DFT results

r²SCAN run on WSc6Sb2 (space group P-62m, no. 189) finished: atomic volume = 23 Å³ per atom
AFQMC on cohesion (with the RPA's size correction) run on chalcopyrite AlCuSe2 finished: E_coh (AFQMC) = 3.92 eV per atom, ratio of the correlation contribution to the total cohesive energy = 41 %
r2SCAN with HSE06 band edges run on CuY3GeSe7 (space group P63, no. 173), vacancy on the yttrium sublattice (remark: further charges may be stable) finished: number of unpaired spins in charge state +1 = 0.00, number of unpaired spins in charge state -2 = 1, number of unpaired spins in charge state -3 = 0.00
r2SCAN + spin-orbit coupling run on Lu2MgCrO6 (space group P-1) finished: magnetic anisotropy energy density = 0.078 MJ/m³, magnetocrystalline anisotropy energy = 0.053 meV per magnetic atom
r2SCAN+rVV10 run on C13H16FNO (space group P21, no. 4) finished: C 2p electron count per atom (filled states) = 2.8, band center ε_2p − E_VBM of occupied C states = -4.28 eV, H 1s electron count per atom (filled states) = 0.7, band center ε_1s − E_VBM of occupied H states = -4.66 eV, O 2p electron count per atom (filled states) = 4.7, band center ε_2p − E_VBM of occupied O states = -2.30 eV
HSE06 run on FeGeO2 (space group P4/nmm, no. 129), cell parameters taken from SnGeO2 finished: maximum local spin moment = 3.670 Bohr magnetons
r²SCAN run on ZnPt3La2P4 (space group P-4m2, no. 115) finished: DOS at E_F with SOC = 0.20 per eV per atom, cohesive energy per atom with spin-orbit coupling (SOC) = 4.87 eV per atom
r²SCAN run on RbAlPH (space group P63mc), (11-20) surface, 5.9 Å film finished: surface electron affinity = 2.3 eV
r2SCAN + spin-orbit coupling run on GaNi8 (space group I4/mmm, no. 139) finished: magnetic anisotropy energy density = -0.37 MJ/m³, magnetocrystalline anisotropy energy = -0.028 meV per magnetic atom, spin part of the magnetisation = 0.51 T
r²SCAN run on Zn3Ca2Ge (space group Pmc21, no. 26) finished: atomic volume = 20 Å³ per atom
optB88-vdW run on CoFe4Hf (space group F-43m, no. 216) finished: D(E) averaged from about 0.2 eV below to about 0.2 eV above E_F = 1.269 states/eV per atom, spin polarization near E_F = -53.02 %, maximum local spin moment = 2.033 Bohr magnetons
HSE06 run on CsLiHg2Br6 (space group R-3) finished: computed direct gap E_g^dir = 3.21 eV, bandgap calculated with spin–orbit coupling (SOC) = 3.05 eV, computed SOC-corrected minimum direct gap = 3.06 eV
r²SCAN run on Ir2AlO6 (space group P321, no. 150) finished: E_f = -1.5 eV per atom
r²SCAN run on Ir2Ni5Fe2 (space group C2/m, no. 12) finished: atomic volume = 12 Å³ per atom
r2SCAN+rVV10 with HSE06 band edges run on Fdd2 Ag2O3 (010) covered by P4/nmm Ta2Se (001) (remark: this method failed a lab check: a barrier's change between two metals on one substrate) finished: electron barrier height = 0.20 eV, hole barrier height = 1.50 eV
r²SCAN run on BaGe2O2N2 (space group Pbcn) finished: V_zz(Ba) = 9.10 ×10²¹ V/m², EFG asymmetry parameter η at the Ba site = 0.64, modulus of the barium nuclear quadrupole coupling e²Qq/h = 51.9 MHz, max. NQR freq. (Ba) = 27.7 MHz, V_zz(Ge) = -5.28 ×10²¹ V/m², EFG asymmetry parameter η at the Ge site = 0.36